Within PET-OMAD-S (machine-learned potential), Ag2Si3 in P63/mmc is found to have a unit cell volume (10 atoms) of 178.4 Å³ and a volume per atom of 17.84 Å³.